## NbCoNi3Ag (space group R3m, #160)
HSE06 results
calculated electronic band gap: 0.0 eV